DFT results

Compound  Functional  Remark  Result
stack of two AuBr monolayers  r2SCAN+rVV10  this method failed a lab check: normal stiffness  out-of-plane interlayer stiffness 37.3 GPa/nm
2L Bi  r2SCAN+rVV10  this method failed a lab check: normal stiffness  out-of-plane interlayer stiffness 59.6 GPa/nm
bilayer Nb3Cl8  r2SCAN+rVV10  this method failed a lab check: normal stiffness  out-of-plane interlayer stiffness 54.3 GPa/nm
stack of two Ta2AgF12 monolayers  r2SCAN+rVV10  this method failed a lab check: normal stiffness  out-of-plane interlayer stiffness 49.7 GPa/nm
stack of two InSiTe3 monolayers  r2SCAN+rVV10  -  out-of-plane interlayer stiffness 39.6 GPa/nm; shear stiffness per unit area 12.7 GPa/nm; gap between the layers' outermost nuclei 3.434 angstrom